First-principles data

Within r2SCAN+rVV10, Cs3GeI3Br2 (space group Pmm2, #25) is found to have an E_f of -1.4 eV/atom.
Within r²SCAN, Mn3As2 (space group P42/mcm, #132) is found to have an E_f of -0.4 eV/atom.
Li4Cr5O11 (space group C2/m, #12) was studied in r²SCAN, where its E_f equals -2.3 eV/atom.
HfCrB4 (space group Cmmm, #65) was studied in GGA-PBE, where its E_f equals -0.7 eV/atom.
(C12H8Cl)Cl (space group P-1, #2) was studied in r2SCAN+D4, where its E_f equals 0.0 eV/atom.
Within r²SCAN, LiSbS2 (space group Cc) is found to have an E_f of -0.8 eV/atom.
RbGeCl3 (space group R3m, #160) was studied in GGA-PBEsol, where its E_f equals -1.4 eV/atom.
Within r2SCAN+rVV10, LiF·2H2O (space group C2, #5) is found to have an E_f of -1.5 eV/atom.
RaSr4 (space group I4/m, #87) was studied in r²SCAN, where its E_f equals 0.0 eV/atom.
Within MACE-MPA-0+D3(BJ) (machine-learned potential), ZnCSe3 (space group R-3c, #167) is found to have an E_f of 0.2 eV/atom.
Within r²SCAN, RbPbF3 (space group R3c) is found to have an E_f of -2.7 eV/atom.
Within r²SCAN, NbWSi4 (space group P4/mmm, #123) is found to have an E_f of -0.4 eV/atom.
Cs2OsONI5 (space group I4mm, #107) was studied in r2SCAN+rVV10, where its E_f equals -0.9 eV/atom.
Li2HgSn (space group P4/mmm, #123) was studied in DFT-LDA, where its E_f equals -0.4 eV/atom.
Within r²SCAN, MnTh3Sb3N3 (space group P4/nmm, #129) is found to have an E_f of -1.4 eV/atom.
L12 NbRh3 was studied in r²SCAN, where its E_f equals -0.6 eV/atom.